DFT (r2SCAN) run on NiNb2N2 [I4/mmm, No. 139] finished: E_form = -0.91 eV/atom
r2SCAN+D4 run on BiNbO4 [C2/c, No. 15] finished: E_form = -2.34 eV/atom
DFT (PBE) run on LuPtAuIn [F-43m, No. 216] finished: E_form = -0.77 eV/atom
rev-vdW-DF2 run on BaCdAlH [P4/nmm] finished: E_form = -0.30 eV/atom
DFT (r2SCAN) run on Tl3MnFeS4 [P1] finished: E_form = -0.63 eV/atom
DFT (r2SCAN) run on PbCl2·2H2O [Cm, No. 8] finished: E_form = -1.15 eV/atom
DFT (r2SCAN) run on ThAl4 [Imma, No. 74] finished: E_form = -0.31 eV/atom
hybrid DFT (HSE06) run on Li2CuAs [F-43m, No. 216] finished: E_form = -0.58 eV/atom
vdW-DF-cx run on BiSF [Pmn21] finished: E_form = -1.34 eV/atom
DFT (LDA) run on HfF2 [I4/mmm, No. 139] finished: E_form = -2.55 eV/atom
r2SCANh run on NaIBr2 [R-3m, No. 166] finished: E_form = -0.93 eV/atom
r2SCAN+rVV10 run on Y3CI3 [P21/m, No. 11] finished: E_form = -1.23 eV/atom
DFT (r2SCAN) run on Bi2UO6 [P-3m1, No. 164] finished: E_form = -2.21 eV/atom
hybrid DFT (HSE06) run on InAlS3 [R3m, No. 160] finished: E_form = -0.91 eV/atom
DFT (r2SCAN) run on Cs3CuGe4 [Cmcm, No. 63] finished: E_form = -0.17 eV/atom
DFT (r2SCAN) run on Mg2CoCuAl4 [Amm2] finished: E_form = -0.20 eV/atom
DFT (r2SCAN) run on Li6NS [P-3m1] finished: E_form = -0.64 eV/atom
PBEsol+D3(BJ) run on Cd2ZnGe [F-43m, No. 216] (remark: doubtful: it includes the strain energy of another functional's geometry) finished: E_form = 0.22 eV/atom
r2SCAN+rVV10 run on SrHg6Te [Cmcm, No. 63] finished: E_form = -0.45 eV/atom
DFT (r2SCAN) run on LiMgPb [P-62m, No. 189] finished: E_form = -0.27 eV/atom
DFT (r2SCAN) run on CaP3 [P-1] finished: E_form = -0.75 eV/atom
DFT (r2SCAN) run on HfZrN2 [R-3m, No. 166] finished: E_form = -1.94 eV/atom
DFT (r2SCAN) run on BaHg2P2 [P-3m1] finished: E_form = -0.49 eV/atom
r2SCAN+rVV10 run on vacancy-ordered double perovskite Cs2SnCl6 [Fm-3m, No. 225] finished: E_form = -1.88 eV/atom
DFT (PBEsol) run on alpha-NaCoO2 finished: E_form = -1.39 eV/atom
DFT (r2SCAN) run on K3Nb2O6 [I4/mmm] finished: E_form = -2.48 eV/atom
DFT (r2SCAN) run on Li2BaCaN2 [P-4m2] finished: E_form = -0.64 eV/atom
r2SCAN+rVV10 run on Tl2InBr3 [Amm2, No. 38] finished: E_form = -0.87 eV/atom
DFT (r2SCAN) run on Sc3Pd2Au5Zn4 [R-3m] finished: E_form = -0.62 eV/atom
DFT (PBEsol) run on Sr3CaS4 [Pm-3m, No. 221] finished: E_form = -2.19 eV/atom
PET-OMAD-S (machine-learned potential) run on Sc2InN3 [I4/mmm, No. 139] finished: E_form = -1.30 eV/atom
DFT (r2SCAN) run on RbYSnF6 [P21/m, No. 11] finished: E_form = -3.43 eV/atom